Simulation summary

[PBEsol+DMFT] V3Cu (Cmmm), external pressure of 20 GPa: Sommerfeld coefficient = 9.544 mJ/(mol K²)
[PBEsol+DMFT] PtCoAl (C2/m): Sommerfeld coefficient = 22.929 mJ/(mol K²)